Simulation summary

Calculations on a Zn vacancy in ordered Mg<sub>0.5</sub>Zn<sub>0.5</sub>S in P-4m2 with r2SCAN with HSE06 band edges (remark: further charges may be stable) yield a zero phonon line (electron capture at charge -1) of 1.86 eV, a relaxation energy (electron capture at charge -1) of 0.54 eV, a mean phonon energy (electron capture at charge -1) of 32 meV, a lower bound on the Huang Rhys factor (electron capture at charge -1) of 16.8, a classical barrier to nonradiative capture (electron capture at charge -1) of 0.80 eV and an emission peak if radiative (electron capture at charge -1) of 1.32 eV.
Calculations on interstitial Ti in O8 Pb2 Ti3 in C2/m with r2SCAN+rVV10 with HSE06 band edges (remark: further charges may be stable) yield a zero phonon line (hole capture at charge +3) of 1.94 eV, a relaxation energy (hole capture at charge +3) of 0.65 eV, a mean phonon energy (hole capture at charge +3) of 69 meV, a lower bound on the Huang Rhys factor (hole capture at charge +3) of 9.4, a classical barrier to nonradiative capture (hole capture at charge +3) of 0.64 eV and an emission peak if radiative (hole capture at charge +3) of 1.29 eV.
With r2SCAN+rVV10 with HSE06 band edges, we obtain for a Cd-on-Y antisite defect in Cd1 Cs1 Se3 Y1 in Cmcm a zero phonon line (electron capture at charge 0) of 2.33 eV, a relaxation energy (electron capture at charge 0) of 0.84 eV, a mean phonon energy (electron capture at charge 0) of 16 meV, a lower bound on the Huang Rhys factor (electron capture at charge 0) of 54.3, a classical barrier to nonradiative capture (electron capture at charge 0) of 0.65 eV and an emission peak if radiative (electron capture at charge 0) of 1.49 eV.
Calculations on P vacancy in InAlP2 in I-42d with r2SCAN with HSE06 band edges (remark: further charges may be stable) yield a zero phonon line (hole capture at charge -1) of 1.49 eV, a relaxation energy (hole capture at charge -1) of 0.44 eV, a mean phonon energy (hole capture at charge -1) of 21 meV, a lower bound on the Huang Rhys factor (hole capture at charge -1) of 20.7, a classical barrier to nonradiative capture (hole capture at charge -1) of 0.62 eV and an emission peak if radiative (hole capture at charge -1) of 1.05 eV.
With r2SCAN+rVV10 with HSE06 band edges, we obtain for Zr replacing Dy in Dy1 Se2 Tl1 in R-3m a zero phonon line (hole capture at charge 0) of 0.99 eV, a relaxation energy (hole capture at charge 0) of 0.24 eV, a mean phonon energy (hole capture at charge 0) of 20 meV, a lower bound on the Huang Rhys factor (hole capture at charge 0) of 12.0, a classical barrier to nonradiative capture (hole capture at charge 0) of 0.58 eV and an emission peak if radiative (hole capture at charge 0) of 0.75 eV.
With r2SCAN+rVV10 with HSE06 band edges, we obtain for interstitial Te in Ba1 Ca5 Te6 in C2/m a zero phonon line (electron capture at charge +1) of 2.07 eV, a relaxation energy (electron capture at charge +1) of 0.28 eV, a mean phonon energy (electron capture at charge +1) of 19 meV, a lower bound on the Huang Rhys factor (electron capture at charge +1) of 14.5, a classical barrier to nonradiative capture (electron capture at charge +1) of 2.85 eV and an emission peak if radiative (electron capture at charge +1) of 1.79 eV.
With r2SCAN with HSE06 band edges, we obtain for interstitial S in PtS in P42/m a zero phonon line (hole capture at charge 0) of 0.85 eV, a relaxation energy (hole capture at charge 0) of 0.08 eV, an emission peak if radiative (hole capture at charge 0) of 0.77 eV and an emission width at 300 K (hole capture at charge 0) of 0.15 eV.
With r2SCAN with HSE06 band edges, we obtain for Mg replacing Ga in Ga1 In1 O3 in R-3 (remark: further charges may be stable) a zero phonon line (electron capture at charge 0) of 2.45 eV, a relaxation energy (electron capture at charge 0) of 1.06 eV, a mean phonon energy (electron capture at charge 0) of 48 meV, a lower bound on the Huang Rhys factor (electron capture at charge 0) of 22.1, a classical barrier to nonradiative capture (electron capture at charge 0) of 0.45 eV and an emission peak if radiative (electron capture at charge 0) of 1.38 eV.
With r2SCAN+rVV10 with HSE06 band edges, we obtain for a B vacancy in h-BN in P6<sub>3</sub>/mmc a zero phonon line (electron capture at charge 0) of 3.94 eV, a relaxation energy (electron capture at charge 0) of 0.39 eV, a mean phonon energy (electron capture at charge 0) of 128 meV, a lower bound on the Huang Rhys factor (electron capture at charge 0) of 3.0, a classical barrier to nonradiative capture (electron capture at charge 0) of 8.16 eV and an emission peak if radiative (electron capture at charge 0) of 3.55 eV.
Calculations on an O vacancy in ordered Hg<sub>0.5</sub>Cd<sub>0.5</sub>O in C2/m with hybrid DFT (HSE06) (remark: further charges may be stable; The perfect crystal gains by a distortion that a defect or a carrier set off in another calculation, so it is probably unstable at 0 K, and these numbers are for the undistorted form) yield a zero phonon line (electron capture at charge +1) of 1.25 eV, a relaxation energy (electron capture at charge +1) of 0.38 eV, a mean phonon energy (electron capture at charge +1) of 34 meV, a lower bound on the Huang Rhys factor (electron capture at charge +1) of 11.0, a classical barrier to nonradiative capture (electron capture at charge +1) of 0.50 eV and an emission peak if radiative (electron capture at charge +1) of 0.87 eV.
Calculations on F replacing S in Mg1 P1 S2 Se1 in C2/m with r2SCAN+rVV10 with HSE06 band edges yield a zero phonon line (electron capture at charge 0) of 2.21 eV, a relaxation energy (electron capture at charge 0) of 0.77 eV, a mean phonon energy (electron capture at charge 0) of 40 meV, a lower bound on the Huang Rhys factor (electron capture at charge 0) of 19.5, a classical barrier to nonradiative capture (electron capture at charge 0) of 0.67 eV and an emission peak if radiative (electron capture at charge 0) of 1.44 eV.
With r2SCAN with HSE06 band edges, we obtain for Sr replacing Si in 3C-SiC in F-43m a zero phonon line (hole capture at charge 0) of 1.18 eV, a relaxation energy (hole capture at charge 0) of 0.40 eV, a mean phonon energy (hole capture at charge 0) of 71 meV, a classical barrier to nonradiative capture (hole capture at charge 0) of 0.38 eV, an emission peak if radiative (hole capture at charge 0) of 0.78 eV and an emission width at 300 K (hole capture at charge 0) of 0.42 eV.